Simulation summary

Co3Ge (space group Fm-3m); GAM; unit cell volume (16 atoms) 183.0 Å³